First-principles data

trigonal In2 Sn7 (No. 162) was studied in r2SCAN, where its E above hull equals 184 meV/atom, its energy of cohesion equals 2.89 eV atom⁻¹, its total density of states (TDOS) at E_F equals 0.48 per eV per atom, its γ_band equals 10.17 mJ/(mol K²), its ρ_calc equals 7.20 g/cc and its formation energy E_f calculated with spin–orbit coupling (SOC) equals 0.189 eV atom⁻¹.

Within r2SCAN, orthorhombic Cu1 Fe1 Rh14 (No. 38) is found to have an E above hull of 45 meV/atom, an energy of cohesion of 5.28 eV atom⁻¹, a total density of states (TDOS) at E_F of 1.26 per eV per atom, a γ_band of 47.5 mJ/(mol K²) and a ρ_calc of 11.93 g/cc.

Within r2SCAN, hexagonal C1 Hf1 Sb1 Zr1 (No. 187) is found to have an E above hull of 81 meV/atom, an energy of cohesion of 6.42 eV atom⁻¹, a total density of states (TDOS) at E_F of 0.46 per eV per atom, a γ_band of 4.32 mJ/(mol K²), a ρ_calc of 9.47 g/cc and a formation energy E_f calculated with spin–orbit coupling (SOC) of -0.869 eV atom⁻¹.

orthorhombic As3 Hf1 Zr2 (No. 71) was studied in r2SCAN, where its E above hull equals 73 meV/atom, its energy of cohesion equals 5.59 eV atom⁻¹, its total density of states (TDOS) at E_F equals 0.46 per eV per atom, its γ_band equals 6.48 mJ/(mol K²), its ρ_calc equals 8.05 g/cc and its formation energy E_f calculated with spin–orbit coupling (SOC) equals -1.200 eV atom⁻¹.

Within r2SCAN, tetragonal Ga4 La2 Ni1 Pt3 (No. 115) is found to have an E above hull of 12 meV/atom, an energy of cohesion of 5.05 eV atom⁻¹, a total density of states (TDOS) at E_F of 0.69 per eV per atom, a γ_band of 16.2 mJ/(mol K²), a ρ_calc of 10.43 g/cc and a formation energy E_f calculated with spin–orbit coupling (SOC) of -0.948 eV atom⁻¹.

tetragonal As1 La1 Sc1 (No. 129) was studied in r²SCAN+rVV10, where its E above hull equals 33 meV/atom, its energy of cohesion equals 5.03 eV atom⁻¹, its total density of states (TDOS) at E_F equals 0.45 per eV per atom, its γ_band equals 3.15 mJ/(mol K²) and its ρ_calc equals 5.78 g/cc.

Within r2SCAN, tetragonal Hf1 Mg2 Sc3 (No. 123) is found to have an E above hull of 12 meV/atom, an energy of cohesion of 3.66 eV atom⁻¹, a total density of states (TDOS) at E_F of 0.78 per eV per atom, a γ_band of 11.04 mJ/(mol K²), a ρ_calc of 4.28 g/cc and a formation energy E_f calculated with spin–orbit coupling (SOC) of -0.019 eV atom⁻¹.

rhombohedral Ag6 Cl12 Se1 (No. 148) was studied in r²SCAN+rVV10, where its E above hull equals 40 meV/atom, its energy of cohesion equals 2.56 eV atom⁻¹, its total density of states (TDOS) at E_F equals 0.38 per eV per atom, its γ_band equals 17.1 mJ/(mol K²) and its ρ_calc equals 4.37 g/cc.

tetragonal Al1 Fe4 (No. 87) was studied in r2SCAN, where its E above hull equals 68 meV/atom, its energy of cohesion equals 4.54 eV atom⁻¹, its total density of states (TDOS) at E_F equals 0.64 per eV per atom, its γ_band equals 7.50 mJ/(mol K²) and its ρ_calc equals 6.83 g/cc.

orthorhombic La1 Mg1 Ni10 (No. 47) was studied in r2SCAN, where its E above hull equals 58 meV/atom, its energy of cohesion equals 4.45 eV atom⁻¹, its total density of states (TDOS) at E_F equals 0.80 per eV per atom, its γ_band equals 22.6 mJ/(mol K²) and its ρ_calc equals 7.84 g/cc.

hexagonal Hf1 Rh1 Sn1 (No. 189) was studied in r2SCAN, where its E above hull equals 17 meV/atom, its energy of cohesion equals 5.78 eV atom⁻¹, its total density of states (TDOS) at E_F equals 0.25 per eV per atom, its γ_band equals 1.74 mJ/(mol K²), its ρ_calc equals 11.86 g/cc and its formation energy E_f calculated with spin–orbit coupling (SOC) equals -0.755 eV atom⁻¹.

Within r2SCAN, monoclinic Ga5 Ge2 Y4 (No. 10) is found to have an E above hull of 91 meV/atom, an energy of cohesion of 4.21 eV atom⁻¹, a total density of states (TDOS) at E_F of 0.45 per eV per atom, a γ_band of 11.7 mJ/(mol K²) and a ρ_calc of 5.97 g/cc.